NbGe2 in Pnma by r2SCAN+D3(BJ) => DOS near EF (about ±0.4 eV) 0.511 states/eV per atom
Mg8Bi in I4/mmm, neutral Bi vacancy, 72-atom cell by SCAN => DOS near EF (about ±0.4 eV) 0.394 states/eV per atom
NbNiGe in Pnma, orthorhombic, +2% (001) biaxial strain, out-of-plane dimension fixed by DFT (r2SCAN) => DOS near EF (about ±0.4 eV) 0.603 states/eV per atom, E_strained − E_unstrained 15.39 meV per atom, average in-plane stress (tensile positive) 8.524 GPa
MnFePd2Ni4 in Pmm2, Ag substituting for Pd (next to 2 Fe, 2 Mn, 6 Ni and 2 Pd), 1 in 8 by GAM => DOS near EF (about ±0.4 eV) 0.739 states/eV per atom, degree of spin polarisation around EF -56.43 %, total magnetization of the cell 39.86 μB, largest local magnetic moment (spin contribution) 3.703 μB